At the DFT-r2SCAN level, cubic Co6La12Pt (No. 204) shows a mass density of 7.28 g/cm3.
According to DFT-r2SCAN, orthorhombic Bi24O41V2 (No. 16) has a mass density of 8.81 g/cm3, a ΔE vs. competing phases of -9 meV/atom and an E_coh per atom of 4.14 eV/atom.
According to DFT-r2SCAN, Rb2TeBr6 (I4/m) has a mass density of 4.01 g/cm3, a ΔE vs. competing phases of -73 meV/atom and an E_coh per atom of 2.49 eV/atom.
According to DFT-r2SCAN, tetragonal CaNNbO2 (No. 140) has a mass density of 4.870 g/cm3, a mean nearest-neighbour distance of 2.108 Å, a unit cell dimension a of 5.474 Å, a unit cell dimension c of 8.147 Å and an average distance from the Nb site to its 6 nearest neighbors of 2.023 Å.
According to DFT-r2SCAN, orthorhombic In9Rh4Y11 (No. 65) has a mass density of 6.90 g/cm3, a ΔE vs. competing phases of -8 meV/atom, an E_coh per atom of 4.48 eV/atom and a density of states at the Fermi level of 0.50 per eV per atom.
According to DFT-r2SCAN, amorphous La50Ti50 (remark: a learned potential made the glass; the alloy has partly unmixed) has a ρ of 5.76 g/cm3.
At the DFT-r2SCAN level, tetragonal MgScTiZr (No. 99) shows a mass density of 3.95 g/cm3.
According to r2SCAN+rVV10, trigonal Ga2Se3 (No. 156) has a mass density of 5.35 g/cm3 and an E_coh per atom of 3.45 eV/atom. Experiment gives Ga2Se3 (phase not stated) a cohesive energy of 3.37 eV per atom (heats of formation).
According to DFT-r2SCAN, Sr3W2O9 (C2/c) has a mass density of 7.10 g/cm3, a ΔE vs. competing phases of 17 meV/atom and an E_coh per atom of 6.27 eV/atom.
According to DFT-r2SCAN, tetragonal K4Nb3O10 (No. 139) has a mass density of 4.14 g/cm3, a ΔE vs. competing phases of 42 meV/atom, an E_coh per atom of 5.57 eV/atom and a density of states at the Fermi level of 0.15 per eV per atom.
According to DFT-r2SCAN, ZrCuSn (P-6m2) has a mass density of 8.044 g/cm3, a mean nearest-neighbour distance of 2.702 Å, a unit cell dimension a of 4.415 Å, a unit cell dimension c of 6.690 Å and a shortest interatomic distance involving Sn of 2.582 Å.
According to r2SCAN+U+rVV10, delafossite CrCuO2 has a mass density of 5.66 g/cm3 and a ΔE vs. competing phases of -59 meV/atom.
At the DFT-HSE06 level, monoclinic ordered Cs2SnBr0.5Cl1.5I2 (No. 12) shows a mass density of 3.875 g/cm3, a mean nearest-neighbour distance of 3.210 Å, a unit cell dimension a of 8.050 Å, a b-axis lattice constant of 19.35 Å, a unit cell dimension c of 8.050 Å and a β (conventional cell) of 91.26 °.
According to DFT-r2SCAN, amorphous iron-niobium-boron (68 at.% Fe, 16 at.% Nb and 16 at.% B) (remark: a learned potential made the glass) has a ρ of 7.66 g/cm3.
At the r2SCAN+U level, Ba24Mn7AlO40 (I-4m2) shows a mass density of 5.80 g/cm3 and a ΔE vs. competing phases of 34 meV/atom.
According to DFT-r2SCAN, tetragonal Al3Ge2ReRu2 (No. 123) has a mass density of 9.19 g/cm3, a ΔE vs. competing phases of 20 meV/atom, an E_coh per atom of 5.31 eV/atom and a density of states at the Fermi level of 0.08 per eV per atom.
At the DFT-r2SCAN level, hexagonal LaSi2 (No. 191) shows a mass density of 4.98 g/cm3, a ΔE vs. competing phases of 33 meV/atom, an E_coh per atom of 5.09 eV/atom and a density of states at the Fermi level of 0.69 per eV per atom. Experimentally, LaSi2 (tetragonal, I41/amd) has a density of 5.14 g/cm³ (theoretical density).
According to r2SCAN+rVV10, monoclinic Nb4STe9Zr (No. 8) has a mass density of 6.642 g/cm3, a mean nearest-neighbour distance of 2.713 Å, a unit cell dimension a of 23.40 Å, a b-axis lattice constant of 3.715 Å, a unit cell dimension c of 9.517 Å and a β (conventional cell) of 96.69 °.
At the DFT-r2SCAN level, orthorhombic IrOTi3 (No. 63) shows a mass density of 8.71 g/cm3, a ΔE vs. competing phases of 0 meV/atom, an E_coh per atom of 6.40 eV/atom and a density of states at the Fermi level of 0.66 per eV per atom.
At the DFT-r2SCAN level, Mg5PdZn (P4/mmm) shows a mass density of 3.492 g/cm3, a mean nearest-neighbour distance of 2.780 Å, a unit cell dimension a of 4.530 Å, a unit cell dimension c of 6.797 Å and an average distance from the Zn site to its 12 nearest neighbors of 3.049 Å.
According to DFT-HSE06, hexagonal BiNaRb2 (No. 194) has a mass density of 3.805 g/cm3, a mean nearest-neighbour distance of 3.627 Å, a unit cell dimension a of 5.833 Å, a unit cell dimension c of 11.93 Å and an average distance from the Rb site to its 11 nearest neighbors of 3.919 Å.
According to r2SCAN+rVV10, non-crystalline germanium-tellurium-selenium (14 at.% Ge, 36 at.% Te and 50 at.% Se) (remark: a learned potential made the glass) has a ρ of 4.81 g/cm3.
According to DFT-r2SCAN, cubic Bi2O7Ru2 (No. 227) has a mass density of 8.82 g/cm3, a ΔE vs. competing phases of 8 meV/atom, an E_coh per atom of 4.59 eV/atom and a density of states at the Fermi level of 0.24 per eV per atom.
At the DFT-r2SCAN level, rhombohedral IrO12Pr6 (No. 148) shows a mass density of 6.90 g/cm3 and a ΔE vs. competing phases of -7 meV/atom.